Computed values

formula, space group, system, method, remark, result
tetragonal Zr2HfSc9, "P4/mmm, no. 123", -, r2SCAN meta-GGA, -, first-neighbor distance r(Sc–Sc) 3.23 Å; closest Sc–Zr contact distance 3.23 Å; closest Sc–Hf contact distance 3.25 Å
HPbSeCl, C2/m, +1.5% biaxial strain in the (001) plane, DD-r2SCANH+SOC, -, calculated smallest valence-to-conduction band gap at the same k-point 2.845 eV
"F-43m GaAs(110) on Pnma YScO3(100), fit 2", -, -, r2SCAN+rVV10, -, work of separation 1.29 J m⁻²; shortest distance across the interface 1.93 Å; interface dipole (ID) 1.27 eV
Pd3B on BP(001), -, -, r2SCAN meta-GGA, -, γ_int 0.58 J m⁻²
orthorhombic HgAg2Pd4, "Immm, no. 71", -, r2SCAN-L, -, electronic density of states near the Fermi level (within about 0.2 eV) 0.640 states/eV per atom
trigonal TiRhBiO6, "P312, no. 149", absolute temperature 300 K, r2SCAN meta-GGA, "metallic, and in good metals electrons carry most of the heat; the lattice part leaves out scattering by electrons, so may be too high", phononic part of the thermal conductivity for heat flow along the crystallographic a axis 5.7 W/(m·K); b-direction phonon thermal conductivity k_ph 5.7 W/(m·K); c-axis lattice thermal conductivity 4.8 W/(m·K)
orthorhombic Pt4Mg, "Imma, no. 74", -, r2SCAN meta-GGA, -, ε′(633 nm) -15; imaginary part of the dielectric function at 633 nm 26
tetragonal AlCrY2C, "P4/mmm, no. 123", -, r2SCAN meta-GGA, -, magnetization M 0.00 μB/atom
I41/amd Mo2N(001) contact to R-3m AgScO2(01-12), -, -, r2SCAN+rVV10 with HSE06 band edges, this method failed a lab check: a barrier's change between two metals on one substrate, electron barrier height 1.01 eV; hole barrier height 2.51 eV
epsilon-VO(PO4), Cc, electrons, HSE06 with spin–orbit coupling, -, "Seebeck coefficient (1e+18 cm⁻³ doping, 600 K) -766 uV/K; Seebeck coefficient (1e+19 cm⁻³ doping, 600 K) -568 uV/K; Seebeck coefficient (1e+20 cm⁻³ doping, 600 K) -372 uV/K; Seebeck coefficient (1e+21 cm⁻³ doping, 600 K) -190 uV/K"
BiZn2O2(PO4), Pnma, -, r2SCAN meta-GGA, -, volume 12.3 Å^3/atom
triclinic C6H5AsN2S2, "P-1, no. 2", -, r2SCAN+rVV10 shifted to the HSE06 gap, -, calculated offset of the absorption onset above the band gap 0.08 eV; direct absorption edge (α = 10 μm⁻¹) 2.55 eV; α_direct at λ = 589 nm 0.00 per μm; ideal PCE at 0.5 μm absorber thickness (direct transitions only) 16.4 %
Sr2ZnO2ClBr, I4mm, -, r2SCAN+D3(BJ), -, CBM effective mass 0.38 m_e
tetragonal CaSr4Ba, "P4/mmm, no. 123", -, r2SCAN meta-GGA, -, closest Sr–Ca contact distance 4.05 Å; first-neighbor distance r(Sr–Sr) 4.16 Å; closest Ba–Sr contact distance 4.26 Å
monoclinic Ag2GeS3, "Cc, no. 9", hole-type charge carriers, r2SCAN with spin–orbit coupling, "The undoped crystal's own electrons and holes change the coefficient by 10 μV/K or more up to 10¹⁹ per cm³ at 900 K, and the second set's often at heavier doping and lower temperature too. Those values, of which some even have their sign reversed, hang on the gap, and on giving electrons and holes the same relaxation time. r2SCAN usually makes a gap too narrow. HSE06 gives these bands a gap of 1.54 eV", maximum PF/τ at room temperature 16 ×10¹⁰ W/(m K² s); maximum PF/τ at 600 K 25 ×10¹⁰ W/(m K² s); maximum PF/τ at 900 K 31 ×10¹⁰ W/(m K² s)
tetragonal Al2MgGeN4, "I-42m, no. 121", -, r2SCAN meta-GGA, -, elastic stiffness constant C11 280 GPa; elastic stiffness constant C12 133 GPa; elastic stiffness constant C13 154 GPa; elastic stiffness constant C33 253 GPa; elastic stiffness constant C44 169 GPa; elastic stiffness constant C66 153 GPa
monoclinic Tl2Sb2O9P2, "P21/c, no. 14", (010) facet, DFT (PBEsol), -, surface formation energy 0.15 J m⁻²
orthorhombic KP5, "Pmc21, no. 26", -, r2SCAN+rVV10, -, m_h* along a 1.5 m_e; effective mass of holes in the c direction 2.3 m_e; hole effective mass along the b axis 6.3 m_e
Y3Ga deposited on Al2O3, -, -, r2SCAN meta-GGA, a learned potential made the glass; this method failed a lab check: effective work function on HfO₂, "Φ_m,eff 3.308 eV"
tetragonal NbZrAs, "I4/mmm, no. 139", -1.6% equibiaxial strain in (001), PET-OMAD-S (machine-learned potential), -, lowest optical-branch frequency at the BZ center (negative for an imaginary mode) 102.9 cm^-1
trigonal GaSF, "P3m1, no. 156", under 1 GPa, vdW-DF2, -, CBM effective mass 0.27 m_e
Mg8GeSi3O16, Pm, -, G0W0 from r2SCAN (with r2SCAN's spin-orbit coupling added), -, calculated G0W0+SOC direct band gap 7.90 eV; calculated offset of the smallest direct gap above the band gap in G0W0 with SOC 0.00 eV
monoclinic Al2SrBa2As4, "C2/m, no. 12", -, r2SCAN meta-GGA, -, ⟨d⟩ from the Sr site to its 10 NNs 3.323 Å
Pnma NiGe(001)/Fm-3m HoN(100), -, -, r2SCAN+rVV10, -, shortest distance across the interface 1.97 Å; interface dipole (ID) 1.88 eV
orthorhombic BeHgTe2, "Pmc21, no. 26", -, r2SCAN and r2SCAN+rVV10, signs depend on the cell's orientation, r33 Pockels coefficient -7.44 pm/V; r23 Pockels coefficient 5.27 pm/V; r51 Pockels coefficient 4.73 pm/V; r42 Pockels coefficient 3.22 pm/V; r13 Pockels coefficient 2.68 pm/V
rhombohedral Sb2Te2S, "R-3m, no. 166", -, "strained cells' levels (r2SCAN, without spin-orbit coupling)", -, electron DP constant 5.2 eV
Fm-3m Al(100)/Fd-3m Mg2GeO4(110), -, -, r2SCAN+rVV10, -, shortest distance across the interface 1.76 Å; interface dipole (ID) 0.273 eV
tetragonal Cd3SeTe2, "I-4m2, no. 119", -, HSE06@PBE, -, calculated smallest valence-to-conduction band gap at the same k-point 1.275 eV
monoclinic LiSeO2F, "P21/m, no. 11", -, HSE06 hybrid DFT, -, volume 14.6 Å^3/atom
trigonal V2YK3O8, "P-3m1, no. 164", hole-type charge carriers, HSE06 with spin–orbit coupling, -, "Seebeck coefficient (1e+18 cm⁻³ doping, 600 K) 820 uV/K; Seebeck coefficient (1e+19 cm⁻³ doping, 600 K) 621 uV/K; Seebeck coefficient (1e+20 cm⁻³ doping, 600 K) 423 uV/K; Seebeck coefficient (1e+21 cm⁻³ doping, 600 K) 225 uV/K"
orthorhombic AuK4OCl, "Cmcm, no. 63", -, r2SCAN+rVV10, -, average partial charge on potassium by Bader partitioning 0.80 e; average partial charge on gold by Bader partitioning -0.82 e; average partial charge on oxygen by Bader partitioning -1.48 e; average partial charge on chlorine by Bader partitioning -0.88 e
tetragonal In2MoTi5, "I4/mmm, no. 139", -, r2SCAN meta-GGA, -, absolute value of eQV_zz/h at the indium nucleus 152 MHz; frequency of the uppermost In NQR line 25.4 MHz